Calculated properties

Q: What does SG4 give for monoclinic Sn2Ge2SSe3 (Cm) (remark: doubtful: it relaxed to a cell whose proportions differ from the given one's by over 8%)?
A: The cell volume V is 365.9 Å³ and the number of formula units Z is 2.